DFT results

1. cubic Br6H8N2Re (Fm-3m): r²SCAN+rVV10 average electron effective mass 1.40 mₑ
2. monoclinic CsO19P5Ti3 (Cm): DFT (r2SCAN) elastic modulus c44 34.7 GPa, elastic modulus c55 35.2 GPa, elastic modulus c66 42.0 GPa, elastic modulus c15 17.8 GPa, elastic modulus c25 10.0 GPa, elastic modulus c35 -10.1 GPa
3. tetragonal AlMgZr2 (I4/mmm): hybrid DFT (HSE06) average DOS within approximately ±0.2 eV of the Fermi level 0.757 states/eV per atom, average v_F 4.188 10⁵ m/s
4. rhombohedral Pt9Sr2Y (R-3m): DFT (r2SCAN) reflectance at 450 nm 55 %, reflectance at 550 nm 59 %, reflectance at 633 nm 62 %, reflectance at 650 nm 63 %
5. monoclinic Ag2GeHgS4 (Pc): DFT (r2SCAN) c_v at 298 K 0.298 J/(g K)
6. rhombohedral Cl3SnTl (R-3): hybrid DFT (HSE06) calculated band-gap energy 4.22 eV
7. monoclinic H2O5V2 (C2/m): r²SCAN+U+rVV10 V local moment 0.79 μB
8. hexagonal Al3CuIn2Sc3 (P-62m): DFT (PBEsol) (remark: without LO-TO splitting) top zone-centre optical mode 332 cm^-1
9. tetragonal As2CaCs2Yb (P-4m2): r²SCAN+rVV10 400–700 nm absorption cross section per volume of a sphere in water in the small-particle limit 3.6 μm²/μm³, 700–1350 nm absorption cross section per volume of a sphere in water in the small-particle limit 2.8 μm²/μm³
10. hexagonal BBa3O7P (P63mc): DFT (r2SCAN) static dielectric constant 12.4
11. AuIn8Bi2 (C2/m): DFT (r2SCAN) EFG tensor eigenvalue V_zz for Bi 22.2 ×10²¹ V/m², EFG asymmetry parameter η at the Bi site 0.33, size of the Bi NMR quadrupolar coupling C_Q 226 MHz, highest-frequency Bi NQR line 37.4 MHz
12. trigonal Ba3NiO9RuSb (P-3m1): r²SCAN+U conduction-band effective mass parallel to the ab plane 15 mₑ
13. orthorhombic Ag2GeSe4Sr (I222): r²SCAN+rVV10 first-neighbor distance r(Ge–Se) 2.36 Å, first-neighbor distance r(Ag–Se) 2.59 Å, first-neighbor distance r(Sr–Se) 3.26 Å
14. hexagonal C3Hf4S (P63/mmc): DFT (r2SCAN) DOS at the Fermi level 0.22 per eV per atom
15. orthorhombic Fe2Pd8Pt (Immm): DFT (r2SCAN) plasma energy ħω_p 3.54 eV, rms Fermi velocity ⟨v_F²⟩^(1/2) 3.65 ×10⁵ m/s, λ × ρ_0 18.4 ×10⁻¹⁶ Ω m², smallest intraband plasma frequency 3.20 eV, maximum Drude plasma frequency 3.94 eV, ρλ product along the best axis 14.4 ×10⁻¹⁶ Ω m²
16. tetragonal Al3Pt4TiY2 (P-4m2): DFT (r2SCAN) normalized volume derivative of the magnetic moment, (V/M)(dM/dV) 2.29
17. monoclinic CuInSSe (Cc): r²SCAN + SOC (remark: The undoped crystal's own electrons and holes change the coefficient by 10 μV/K or more up to 10¹⁸ per cm³ at 300 K, up to 10¹⁹ at 600 K and up to 10²⁰ at 900 K, and the second set's often at heavier doping and lower temperature too. Those values, of which some even have their sign reversed, hang on the gap, and on giving electrons and holes the same relaxation time. r2SCAN usually makes a gap too narrow. HSE06 gives these bands a gap of 1.00 eV) undoped Seebeck coefficient at 300 K in the density-of-states scattering model -357 μV K⁻¹, undoped Seebeck coefficient at 600 K in the density-of-states scattering model -157 μV K⁻¹, undoped Seebeck coefficient at 900 K in the density-of-states scattering model -102 μV K⁻¹
18. orthorhombic Ge2PtTm (Immm): DFT (r2SCAN) 400–700 nm absorption cross section per volume of a sphere in water in the small-particle limit 12 μm²/μm³, 700–1350 nm absorption cross section per volume of a sphere in water in the small-particle limit 5.9 μm²/μm³
19. monoclinic ordered Na0.5Rb0.5BiS2 (C2): r²SCAN+D3(BJ)-ATM calculated smallest valence-to-conduction band gap at the same k-point 1.883 eV
20. tetragonal MnPt3Si4Zr2 (P-4m2): DFT (r2SCAN) normalized volume derivative of the magnetic moment, (V/M)(dM/dV) 1.74
21. Pm-3m ZrRu(110) on P4/mmm MnPt(110): r²SCAN+rVV10 work of separation W_sep 4.17 J/m^2, smallest cross-interface atomic separation 2.69 Å, contact potential difference (CPD) -0.254 eV
22. chalcopyrite P2SiZn (I-42d), vacancy on the zinc sublattice, in the growth that favours it most: r²SCAN with HSE06 band edges defect formation energy of the -1 charge state for E_F at the valence band edge 2.99 eV, defect formation energy of the -2 charge state for E_F at the valence band edge 3.76 eV
23. monoclinic Mn2Na3O6Sb (C2/m), at 600 K: r²SCAN+U phononic part of the thermal conductivity for heat flow along the crystallographic a axis 3.1 W/mK, κ_L along b 3.0 W/mK, c-axis lattice thermal conductivity 2.3 W/mK
24. HP-Bi2O3, +1.6% biaxial strain in the (10-10) plane, other dimensions held: DFT (PBEsol) lowest zone-center optical phonon frequency (negative if imaginary) 38.43 cm^-1, mean electronic dielectric constant ε_∞ 7.437, isotropically averaged refractive index n(λ → ∞) 2.727 [experiment: unstrained Bi2O3 (cubic): refractive index 2.42 (at 589 nm)]
25. monoclinic Al3Mg9Sr (C2/m): DFT (r2SCAN) imaginary part of the interband dielectric function at 0.5 eV 123, imaginary part of the interband dielectric function at 0.75 eV 94, imaginary part of the interband dielectric function at 1 eV 67, imaginary part of the interband dielectric function at 1.25 eV 51, imaginary part of the interband dielectric function at 1.5 eV 40, imaginary part of the interband dielectric function at 2 eV 20
26. tetragonal CuGaHg2S4 (I-4), vacancy on the copper sublattice: DD-RSH-CAM trap level E_t − E_v (0/−1) 0.77 eV, trap depth E_c − E_t (0/−1) 0.50 eV
27. NbRhGa2 (P4/mmm): DFT (r2SCAN) Ga 4p electron count per atom (filled states) 2.1, band center ε_4p − E_F of occupied Ga states -4.10 eV
28. monoclinic O3Sc2, scandium-site hafnium, site 4i at 0.14 0 0.49: r²SCAN with HSE06 band edges (remark: further charges may be stable) N_unpaired (q = +1) 0.00, N_unpaired (q = 0) 1
29. orthorhombic Br9Rb3Ti2 (Cmc21): r²SCAN+U+rVV10 shifted to the HSE06 gap index of refraction along a at a wavelength of 589 nm 1.98, refractive index n_b at 589 nm 1.95, refractive index at 589 nm for light polarized along c 1.99
30. tetragonal CaCu2O4 (I41/a): DFT (r2SCAN) elastic modulus c16 22.4 GPa
31. film of hexagonal Lu (10-10) on cubic CaO (100): r²SCAN+rVV10 (remark: this method failed a lab check: work of separation) work of separation W_sep 1.28 J/m^2
32. rhombohedral Ba3LiO6Ta (R-3c): r²SCAN + SOC electronic band gap at the r2SCAN+SOC level 3.85 eV